DFT results

| Compound | Symmetry | Functional | C_v(50 K) [J/(mol K)] | C_v(100 K) [J/(mol K)] | C_v(200 K) [J/(mol K)] | C_v(298 K) [J/(mol K)] | C_v(600 K) [J/(mol K)] | C_v(1000 K) [J/(mol K)] |
|---|---|---|---|---|---|---|---|---|
| BaLaZrN3 | P21/m | r2SCAN meta-GGA | 32.4 | 69.6 | 110.4 | 127.8 | 143.4 | 147.0 |